Computed values

Crystal; Symmetry; Theory; Result
AlCaO₂; I4₁/a; DFT (r2SCAN); "unit-cell volume 1149 Å³; number of formula units Z 16; volume per atom 17.96 Å³"
InRh₄MgSc₂; P4/mmm; DFT (r2SCAN); "unit-cell volume 127.9 Å³; number of formula units Z 1"
cubic perovskite lead hafnate; -; r²SCAN+rVV10; "unit-cell volume 69.95 Å³; number of atoms in the cell 5; volume per atom 13.99 Å³"
FeCoCl₄; Imma; r²SCAN+U; "unit cell volume 528.7 Å³; number of formula units Z 4"